When CoNiInSb (P21) is calculated with PBEsol, the density of states within about 0.2 eV of the Fermi level is 0.603 states/eV per atom.
We ran LDA on a (101) slab of Ti5CuAl4 (P4/mmm) (5.5 Å film) and found that its density of states within about 0.2 eV of the Fermi level is 1.397 states/eV per atom.
We ran MS-B86bl on CaNiAgGe (P4/nmm) and found that its density of states within about 0.2 eV of the Fermi level is 0.619 states/eV per atom.
We ran AM05 on a (101) slab of β-MoNi4 (8.9 Å film) and found that its density of states within about 0.2 eV of the Fermi level is 1.056 states/eV per atom.
We ran LDA+SOC on BaRh2Sn (R-3m) and found that its density of states within about 0.2 eV of the Fermi level is 0.694 states/eV per atom and its mean Fermi velocity is 4.326 10⁵ m/s.
We ran r2SCAN+D3(BJ) on a sheet of Co2AsTe2 (two layers, parallel, Te over Te) and found that its density of states within about 0.2 eV of the Fermi level is 0.442 states/eV per atom and its binding energy of the two layers is 0.310 J/m².
We ran PBEsol on Zr4RuSi4 (C2/m) and found that its density of states within about 0.2 eV of the Fermi level is 0.481 states/eV per atom.
When HfTaVN3 (P3m1) (on the lattice of HfTaNbN3) is calculated with LDA, the density of states within about 0.2 eV of the Fermi level is 0.633 states/eV per atom.
We ran LDA on Ru3NiAl4 (Cmmm) and found that its density of states within about 0.2 eV of the Fermi level is 0.528 states/eV per atom.
When Ir2NiGa (P4/mmm) is calculated with LDA, the density of states within about 0.2 eV of the Fermi level is 0.787 states/eV per atom and the mean Fermi velocity is 3.371 10⁵ m/s.
We ran HISS on Pd2CuGa (P4/mmm) (+1.6% biaxial strain in the (001) plane, other dimensions held) and found that its density of states within about 0.2 eV of the Fermi level is 0.149 states/eV per atom, its energy relative to the unstrained cell is 7.483 meV/atom and its mean in-plane stress, positive in tension is 5.176 GPa.
When Ta2Si (I4/mcm) (+2.4% uniaxial strain along [100]) is calculated with rSCAN, the density of states within about 0.2 eV of the Fermi level is 0.502 states/eV per atom, the energy relative to the unstrained cell is 6.687 meV/atom and the uniaxial stress, positive in tension is 5.694 GPa.
When ordered Hf0.5Ti0.5Si2 (F222) is calculated with r2SCAN, the density of states within about 0.2 eV of the Fermi level is 0.324 states/eV per atom.
We ran r2SCAN on Pb7Bi2 (P-31m) (remark: doubtful: the k-mesh, or the interpolation on it, may be too coarse) and found that its density of states within about 0.2 eV of the Fermi level is 0.580 states/eV per atom.
We ran LDA+SOC on Ni5LiP (P4/mmm) and found that its density of states within about 0.2 eV of the Fermi level is 1.117 states/eV per atom and its largest spin moment on one atom is 0.002 μB.
We ran PBEsol on W6PtAl (Pm-3) (remark: doubtful) and found that its density of states within about 0.2 eV of the Fermi level is 0.379 states/eV per atom.
When Al5SiS4 (I4/m) (at 8 GPa) is calculated with r2SCAN, the density of states within about 0.2 eV of the Fermi level is 0.241 states/eV per atom.
We ran HSE06 on LaIrAs (I41md) (remark: doubtful: the average over energy may be far from the value at the Fermi level itself, and can even change the other way) and found that its density of states within about 0.2 eV of the Fermi level is 0.384 states/eV per atom.
We ran HSE06 on RhPt (R-3m) and found that its density of states within about 0.2 eV of the Fermi level is 1.186 states/eV per atom and its mean Fermi velocity is 5.381 10⁵ m/s.
We ran PBEsol on Au5Ag4Sn (P3m1) and found that its density of states within about 0.2 eV of the Fermi level is 0.280 states/eV per atom.
When a (110) film of HfIrSn (about 9 Å thick, with Pt for the outermost Ir) is calculated with r2SCAN, the density of states within about 0.2 eV of the Fermi level is 0.906 states/eV per atom.
We ran WC on LaAuGa2 (R-3m) (-1.5% biaxial strain in the (0001) plane) and found that its density of states within about 0.2 eV of the Fermi level is 0.505 states/eV per atom and its mean Fermi velocity is 5.418 10⁵ m/s.
We ran HSE12s on the (10-10) surface of Sc4RhInGa2 (R-3m) (5.5 Å film) and found that its density of states within about 0.2 eV of the Fermi level is 0.522 states/eV per atom.
We ran LDA on W2RuPt (I4/mmm) and found that its density of states within about 0.2 eV of the Fermi level is 0.450 states/eV per atom and its mean Fermi velocity is 7.021 10⁵ m/s.
When ZnTaN2 (P4/mmm) (on the lattice of MgTaN2) is calculated with LDA (VWN), the density of states within about 0.2 eV of the Fermi level is 0.204 states/eV per atom and the mean Fermi velocity is 8.215 10⁵ m/s.
When a (100) slab of BaLaBi (I4/mmm) (4.9 Å film) is calculated with r2SCAN+D4+SOC, the density of states within about 0.2 eV of the Fermi level is 1.957 states/eV per atom.
We ran BEEF-vdW on PbCdS2 (P4/mmm) and found that its density of states within about 0.2 eV of the Fermi level is 0.133 states/eV per atom.
We ran HSE06 on a (110) slab of CrMnIrSi (F-43m) (4.1 Å film) and found that its density of states within about 0.2 eV of the Fermi level is 0.298 states/eV per atom, its spin polarisation near the Fermi level is -2.62 % and its largest spin moment on one atom is 4.419 μB.
When In2AlGaS4 (I-42m) is calculated with r2SCAN, the density of states within about 0.2 eV of the Fermi level is 0.041 states/eV per atom.
When Hf4NbN4 (I4/m) is calculated with revTPSS, the density of states within about 0.2 eV of the Fermi level is 0.327 states/eV per atom.
When CaCrF6 (Fm-3m) is calculated with SCAN, the density of states within about 0.2 eV of the Fermi level is 0.923 states/eV per atom, the spin polarisation near the Fermi level is 100 % and the largest spin moment on one atom is 1.997 μB.
We ran rev-vdW-DF2 on HfZrTaSe6 (P3m1) and found that its density of states within about 0.2 eV of the Fermi level is 0.334 states/eV per atom.